Sn2S3 [P21/m], (10-1) surface, ending in SnS over S
functional: r2SCAN+rVV10
cleavage energy: 21.9 meV Å⁻²
scalar surface stress ½ Tr f (positive if tensile): 0.3 N/m